Simulation summary

- rhombohedral Co-Ag compound CoAg in R-3m, no. 166, under an applied pressure of 6 GPa: GGA-PBEsol (remark: doubtful) MCA energy (positive for easy-axis anisotropy) -0.095 meV per atom, uniaxial magnetocrystalline anisotropy constant Ku (positive for easy axis) -1.150 MJ/m³
- In6AsSb5 in Pmmm: PET-OMat-S (machine-learned potential) minimum optical phonon frequency ω_min at the Γ point (imaginary modes negative) -54.39 cm⁻¹
- tetragonal Ba2Ca2SbAsO in I4mm, no. 107: r2SCAN+rVV10 me* (DOS) 0.30 m₀, conduction-band effective DOS at 300 K 4.1e+18 cm⁻³, gap to the next-higher conduction band 1.03 eV, mh* 0.30 m₀, DOS effective mass m*_DOS (holes) 0.79 m₀, hole effective density of states (Nv) at 300 K 1.8e+19 cm⁻³
- BaLaCuSe3 in Pnma: r2SCAN+rVV10 electron m* (∥ b) 0.46 m₀, electron m* (∥ a) 1.0 m₀, electron effective mass along [001] 1.6 m₀
- orthorhombic La-Ni-Rh compound La2NiRh2 in Cmce, no. 64, (110) slab, a half layer of Ni termination above LaRh: r²SCAN work function 2.89 eV
- orthorhombic Ca-Cu-Al compound CaCu5Al7 in Imm2, no. 44, (110) slab, Al termination above Al and Cu3Al: r²SCAN work function 4.23 eV
- tetragonal magnesium arsenide (MgAs2) in I4122, no. 98: r²SCAN mass per unit volume 3.99 g/cc, energy above the convex hull of competing phases 45 meV per atom, E_coh per atom 2.90 eV atom⁻¹
- aluminogermanate sodalite Li4Al3Ge3O12Cl: r²SCAN bulk/shear modulus ratio 1.82, longitudinal sound velocity vL 5.73 km s⁻¹, shear sound velocity 3.22 km s⁻¹, average speed of sound 3.59 km s⁻¹, Debye characteristic temperature 445 K, minimum phonon thermal conductivity 1.2 W/(m·K)
- tetragonal strontium gold zinc germanide (SrAuZnGe2) in I-4m2, no. 119: r²SCAN interband part of Im ε(ω) at a photon energy of 3 eV 17, interband part of Im ε(ω) at a photon energy of 5 eV 6.4
- Ba2LuPO6 in Fm-3m, +0.8% biaxial strain in the (001) plane: PET-MAD-S 1.6 (machine-learned potential) E_strain 1.581 meV per atom, mean in-plane normal stress in the tension-positive convention 2.504 GPa
- SiGe (001) with an Er overlayer: r2SCAN with HSE06 band edges (remark: 4f levels left out) Ec − EF at the interface 0.25 eV, EF − Ev at the interface 0.79 eV
- orthorhombic perovskite bismuth indate in Pna21, no. 33, (010) slab, O termination above O and O, from the bulk band edges: HSE surface electron affinity χ 2.48 eV